Calculated properties

monoclinic MnRh$_3$Sb$_4$ (Pm, #6) was studied in r2SCAN+rVV10, where its maximum local magnetic moment equals 3.65 Bohr magnetons, its spontaneous magnetization equals 0.00 T, its Fermi-level spin polarization magnitude equals 0.00 % and its E(lowest non-FM order) − E(FM) equals -36 meV per magnetic atom.
monoclinic CuRu$_2$OI$_6$ (P2/c, #13) was studied in r2SCAN+rVV10 (remark: the magnetic order is undecided), where its maximum local magnetic moment equals 0.65 Bohr magnetons, its spontaneous magnetization equals 0.03 T and its Fermi-level spin polarization magnitude equals 62 %.
tetragonal Zr$_3$Co$_{39}$Ga$_{38}$ (P4, #75) was studied in r2SCAN meta-GGA (remark: the magnetic order is undecided), where its maximum local magnetic moment equals 1.08 Bohr magnetons, its spontaneous magnetization equals 0.00 T, its Fermi-level spin polarization magnitude equals 0.00 % and its E(lowest non-FM order) − E(FM) equals -24 meV per magnetic atom.
tetragonal Ta$_4$Fe$_4$Si$_7$ (I4/mmm, #139) was studied in r2SCAN meta-GGA, where its maximum local magnetic moment equals 1.58 Bohr magnetons, its spontaneous magnetization equals 0.00 T, its Fermi-level spin polarization magnitude equals 0.00 % and its E(lowest non-FM order) − E(FM) equals -25 meV per magnetic atom.
Within r2SCAN meta-GGA, Rb3Fe2GaO6 (P2221) is found to have a maximum local magnetic moment of 3.57 Bohr magnetons, a spontaneous magnetization of 0.00 T and an E(lowest non-FM order) − E(FM) of -410 meV per magnetic atom.
Within r2SCAN meta-GGA, cubic Sc$_4$HO$_3$ (Pm$\bar{3}$m, #221) is found to have a maximum local magnetic moment of 0.15 Bohr magnetons, a spontaneous magnetization of 0.15 T, a Fermi-level spin polarization magnitude of 28 % and an E(lowest non-FM order) − E(FM) of 10 meV per magnetic atom.
tetragonal SrHg$_2$F$_8$ (I$\bar{4}$, #82) was studied in r2SCAN meta-GGA, where its maximum local magnetic moment equals 0.32 Bohr magnetons, its spontaneous magnetization equals 0.00 T and its E(lowest non-FM order) − E(FM) equals -3 meV per magnetic atom.
Ti3MnB4 (Pmmm) was studied in r2SCAN meta-GGA (remark: the magnetic order is undecided), where its maximum local magnetic moment equals 0.94 Bohr magnetons, its spontaneous magnetization equals 0.00 T, its Fermi-level spin polarization magnitude equals 0.00 % and its E(lowest non-FM order) − E(FM) equals -4 meV per magnetic atom.
cubic Nd$_3$Fe$_3$Sc$_2$O$_{12}$ (Ia$\bar{3}$d, #230) was studied in r2SCAN+U (remark: 4f moments left out), where its maximum local magnetic moment equals 3.78 Bohr magnetons, its spontaneous magnetization equals 0.00 T and its E(lowest non-FM order) − E(FM) equals -14 meV per magnetic atom.
Ti4MnRu3 (P4/mmm) was studied in r2SCAN meta-GGA (remark: the magnetic order is undecided), where its maximum local magnetic moment equals 2.63 Bohr magnetons, its spontaneous magnetization equals 0.11 T, its Fermi-level spin polarization magnitude equals 23 % and its E(lowest non-FM order) − E(FM) equals 0.0 meV per magnetic atom.
Within r2SCAN+rVV10, monoclinic LuVBi$_2$ (P2$_1$/m, #11) is found to have a maximum local magnetic moment of 2.17 Bohr magnetons, a spontaneous magnetization of 0.00 T and a Fermi-level spin polarization magnitude of 0.00 %.
cubic YZrFe$_4$ (F$\bar{4}$3m, #216) was studied in r2SCAN meta-GGA, where its maximum local magnetic moment equals 2.56 Bohr magnetons, its spontaneous magnetization equals 0.86 T and its Fermi-level spin polarization magnitude equals 16 %.
Within r2SCAN meta-GGA, tetragonal Mo$_4$N$_3$ (I4/mmm, #139) is found to have a maximum local magnetic moment of 0.57 Bohr magnetons, a spontaneous magnetization of 0.00 T, a Fermi-level spin polarization magnitude of 0.00 % and an E(lowest non-FM order) − E(FM) of -18 meV per magnetic atom.
shandite Rh3Sn2S2 (R-3m) was studied in r2SCAN+rVV10 (remark: the magnetic order is undecided), where its maximum local magnetic moment equals 0.14 Bohr magnetons, its spontaneous magnetization equals 0.05 T, its Fermi-level spin polarization magnitude equals 5 % and its E(lowest non-FM order) − E(FM) equals 3.1 meV per magnetic atom.
Within r2SCAN+U, titanite-type MnSi$_2$O$_5$ is found to have a maximum local magnetic moment of 4.19 Bohr magnetons, a spontaneous magnetization of 0.00 T and an E(lowest non-FM order) − E(FM) of -3 meV per magnetic atom.
Within r2SCAN+U, trigonal NiGeTeO$_6$ (P312, #149) is found to have a maximum local magnetic moment of 1.76 Bohr magnetons, a spontaneous magnetization of 0.00 T and an E(lowest non-FM order) − E(FM) of -6 meV per magnetic atom.